DFT results

Calculations on CaLaTc4Si4 (space group P4/mmm) with PBEsol, harmonic yield a ratio of upper to lower edge frequency of the lowest phonon band gap (PBEsol, 1 if no gap) of 1.33, an E_ZPE from PBEsol phonons of 41.7 meV per atom and a PBEsol vibrational entropy S_vib at 298 K of 283 J/(mol K).